Computed values

PET-MAD-S 1.6 (machine-learned potential) gives Bi$_3$Ga$_4$Sb (space group P-43m) a unit cell volume of 250.7 Å³, a number of atoms in the cell of 8 and a volume per atom of 31.34 Å³.
EAM (force field) predicts that CoAg$_2$Cu$_2$ intermetallic (space group R3m) has a unit cell volume (hexagonal axes) of 212.8 Å³, a number of formula units Z of 3 and a volume per atom of 14.19 Å³.
HSE gives ScYSe3 (space group P21/m) a unit cell volume (10 atoms) of 270.1 Å³.
PET-OMAD-S (machine-learned potential) gives TaNbN$_2$ (tantalum niobium nitride) (space group Cm) a unit cell volume of 205.2 Å³ and a number of formula units Z of 4.
GGA-PBEsol predicts that Cd$_3$Pb$_5$Se$_4$Sn$_2$Te$_6$ (space group C2) has a unit cell volume of 1165 Å³ and a number of atoms in the cell of 40.
r²SCAN predicts that SrSc(PO4)2 (space group C2/m) has a unit cell volume of 333.1 Å³, a number of formula units Z of 2 and a volume per atom of 13.88 Å³.
r2SCAN+rVV10 predicts that FP$_5$Sr$_8$ (space group I-4) has a unit cell volume of 768.0 Å³ and a number of atoms in the cell of 28.
HSE gives strontium zinc oxide (space group Pnma) a unit cell volume of 220.9 Å³ and a number of formula units Z of 4.
PW91 predicts that příbramite (copper antimony diselenide) has a unit cell volume of 393.7 Å³, a number of formula units Z of 4 and a volume per atom of 24.61 Å³.
GGA-PBEsol predicts that Co2Ag2Cu (space group I4mm) has a unit cell volume of 131.7 Å³ and a number of formula units Z of 2.
r2SCAN+rVV10 gives CsAsS2 (space group C2/m) a unit cell volume (Z = 4) of 516.2 Å³.
r2SCAN-L gives iridium monoboride (space group Cmcm) a unit cell volume (8 atoms) of 84.28 Å³.